First-principles data

1. Li₂PbS₄Zn (I-4, #82): r²SCAN+rVV10 unit cell volume 345.8 Å³, number of atoms in the cell 16, volume per atom 21.61 Å³